| compound | symmetry | method | result |
|---|---|---|---|
| tetragonal TiWO5 | I4mm, tetragonal | DFT-PBE | unit-cell volume 246.1 Å³; number of formula units Z 2; volume per atom 17.58 Å³ |
| Ta2CuC | P63/mmc | DFT-PBEsol | unit-cell volume 108.3 Å³; number of atoms in the cell 8 |
| monoclinic Na2CdSe2 | P2/m, monoclinic | r2SCAN+rVV10 | unit-cell volume 248.6 Å³; number of atoms in the cell 10 |
| trigonal BaIrSiO6 | P312, trigonal | DFT (r2SCAN) | unit-cell volume (9 atoms) 124.6 Å³ |